strontium magnesium fluoride SrMg<sub>2</sub>F<sub>6</sub> (P-31m) / DFT (PBEsol) / low-frequency dielectric constant: 6.2
InCrCl6 (C2) / r2SCAN+U+rVV10 / centroid of the In-projected phonon DOS: 131 cm-1 / centroid of the Cr-projected phonon DOS: 248 cm-1 / centroid of the Cl-projected phonon DOS: 194 cm-1
Y-Au-Al compound Y<sub>2</sub>AuAl (Amm2) / r2SCAN meta-GGA / ⟨q<sub>Bader</sub>⟩(Y): 1.60 e / ⟨q<sub>Bader</sub>⟩(Au): -2.35 e / ⟨q<sub>Bader</sub>⟩(Al): -0.86 e
Ca-Au-Al compound Ca<sub>2</sub>AuAl (Amm2) / r2SCAN meta-GGA / interband ε<sub>2</sub> at 3 eV: 4.7 / interband ε<sub>2</sub> at 5 eV: 4.2
SrSb2O6 (P63/mcm) / HSE06 hybrid DFT / ε<sub>∞</sub>: 3.12 / refractive index n: 1.77 / Δn: 0.159 / below-bandgap Fresnel reflectance: 0.077 / electronic dipole polarizability: 13.0 Å³ per formula unit
SrHf(AsO<sub>4</sub>)<sub>2</sub> (C2/m) / r2SCAN meta-GGA / density: 5.07 g cm⁻³ / energy above the lowest-energy combination of other phases: 7 meV atom⁻¹ / cohesive energy (E<sub>coh</sub>): 5.45 eV per atom
La<sub>4</sub>BiSb<sub>2</sub>P (P2/m) / HSE06 hybrid DFT / calculated band gap: 0.00 eV
Cu<sub>2</sub>Mg<sub>3</sub>(AsO<sub>4</sub>)<sub>3</sub> (C2/c) / r2SCAN+U / magnetic moment: 0.00 μB per atom
Y2Au4GaAl3 (P-4m2) / r2SCAN meta-GGA / yttrium electric field gradient (V<sub>zz</sub>): 3.43 ×10²¹ V/m² / η<sub>Q</sub>(Y): 0.29 / gallium electric field gradient (V<sub>zz</sub>): -1.19 ×10²¹ V/m² / η<sub>Q</sub>(Ga): 0.00 / magnitude of the Ga quadrupole coupling constant: 4.94 MHz / max. NQR freq. (Ga): 2.47 MHz
rubidium uranium oxide RbU<sub>2</sub>O<sub>6</sub> (Imma) / r2SCAN+U / electron DOS mass m<sub>de</sub>: 23 m_0 / effective density of states in the conduction band at 300 K: 2.7e+21 cm⁻³ / separation between the lowest conduction band and the next one of the same spin: 0.00 eV / hole DOS mass m<sub>dh</sub>: 31 m_0 / N<sub>V</sub> (300 K): 4.4e+21 cm⁻³ / ΔE to next VB (same spin): 1.09 eV
TbRh₂Ge₂ (I4/mmm, #139) / r2SCAN meta-GGA / centroid of the Tb-projected phonon DOS: 88 cm-1 / centroid of the Rh-projected phonon DOS: 169 cm-1 / centroid of the Ge-projected phonon DOS: 197 cm-1
U-Rh-In compound URhIn (P-62m), biaxially strained by +0.5% in the (0001) plane / DFT (PBEsol) / out-of-plane strain ε<sub>⊥</sub> for the (0001) orientation: -0.697 %
Ni4Zn3Ge (Fmmm) / OFR2 / near-Fermi-level density of states (DOS, window half-width ≈ 0.4 eV): 0.481 states/eV per atom
PbUO4 (C2/c) / r2SCAN meta-GGA / formation enthalpy: -2.67 eV per atom
AgNi(SO<sub>4</sub>)<sub>2</sub> (P-1), 300 K / r2SCAN+U / frequency at 90% cumulative lattice thermal conductivity for 100 nm grains: 195 cm-1
calcium palladium indium germanide Ca<sub>3</sub>Pd<sub>2</sub>In<sub>3</sub>Ge (P-62m) / SevenNet-0 (machine-learned potential) / elastic tensor component C<sub>44</sub>: 18.14 GPa / Poisson's ratio (Hill): 0.380 / polycrystalline longitudinal elastic wave velocity v<sub>l</sub>: 3.586 km s⁻¹ / isotropic aggregate V<sub>S</sub>: 1.576 km s⁻¹ / Θ<sub>D</sub> (elastic): 184.1 K
scandium americium oxide ScAmO<sub>3</sub> (Pnma) / r2SCAN meta-GGA / calculated smallest direct band-gap energy E<sub>g</sub>,dir: 0.41 eV / calculated band gap including spin-orbit coupling: 0.27 eV
C<sub>22</sub>H<sub>26</sub>F<sub>6</sub>N<sub>6</sub>O<sub>8</sub>PtS<sub>2</sub> (P-1) / r2SCAN+rVV10 / sulfur electric field gradient (V<sub>zz</sub>): 2.42 ×10²¹ V/m² / η<sub>Q</sub>(S): 0.51 / magnitude of the S quadrupole coupling constant: 4.05 MHz / max. NQR freq. (S): 2.11 MHz
Ta4Fe3 (P6/mmm) / r2SCAN meta-GGA / Ta 5d electron count per atom (filled states): 4.1 / band center ε_5d − E<sub>F</sub> of occupied Ta states: -2.34 eV / Fe 3d electron count per atom (filled states): 6.7 / band center ε_3d − E<sub>F</sub> of occupied Fe states: -2.44 eV
Mo-Co-Pt compound Mo<sub>3</sub>Co<sub>3</sub>Pt<sub>2</sub> (Pmm2) / PBEsol+DMFT / maximum PM-phase persistent d-shell moment: 0.941 Bohr magnetons / largest instantaneous d-shell magnetic moment: 1.799 Bohr magnetons / quasiparticle mass renormalization: 1.986
Hf<sub>0.82</sub>Zr<sub>0.1</sub>La<sub>0.08</sub>O<sub>0.94</sub>N<sub>0.68</sub> glass / r2SCAN+rVV10 (remark: a learned potential made the glass) / average Born effective charge of Hf: 4.84 e / average Born effective charge of La: 4.47 e / average Born effective charge of N: -3.34 e / average Born effective charge of O: -2.73 e / average Born effective charge of Zr: 4.98 e
W-Pt compound W<sub>8</sub>Pt (I4/mmm), external pressure of 4 GPa / DFT (PBEsol) / calculated band gap: 0.00 eV
potassium cyanide (Pnma) / r2SCAN+D4 / formation enthalpy: -0.32 eV per atom [experiment: KCN (Fm-3m): formation enthalpy -113.1 kJ/mol]
LaCoB<sub>3</sub>O<sub>7</sub> (Cmme) / r2SCAN+U / formation enthalpy: -2.79 eV per atom